## Sc₂Zr₂O₇(010) slab (C2/m, No. 12), 13.3 Å film
HLE17 results
surface electron affinity χ: 4.3 eV